Calculated properties

Cu₄OS (space group P4̄3m, No. 215) by DFT-PBEsol => cell volume (6 atoms) 92.96 Å³, volume per atom 15.49 Å³
NbAs (space group P6̄m2, No. 187) by DFT-r2SCAN => cell volume 35.20 Å³, number of atoms in the cell 2, volume per atom 17.60 Å³